At the r²SCAN level, Pt₂ZrHf (Amm2) shows a magnitude of C_Q(Zr) of 5.05 MHz and a highest nuclear quadrupole resonance frequency of zirconium of 1.35 MHz.
At the r²SCAN level, PdZnMgO₄ (Imma) shows a magnitude of C_Q(Zn) of 15.7 MHz and a highest nuclear quadrupole resonance frequency of zinc of 4.58 MHz.
According to r2SCAN+U, InCrB₂O₆ (R3̄) has a magnitude of C_Q(Cr) of 3.30 MHz, a highest nuclear quadrupole resonance frequency of chromium of 1.65 MHz, an electric field gradient V_zz at B of 2.79 ×10²¹ V/m², an EFG asymmetry parameter η at the B site of 0.00, a magnitude of C_Q(B) of 2.74 MHz and a highest nuclear quadrupole resonance frequency of boron of 1.37 MHz.
At the r²SCAN level, PtNiSc₂C (P4/mmm) shows a magnitude of C_Q(Ni) of 23.4 MHz, a highest nuclear quadrupole resonance frequency of nickel of 11.7 MHz, an electric field gradient V_zz at C of -1.77 ×10²¹ V/m² and an EFG asymmetry parameter η at the C site of 0.00.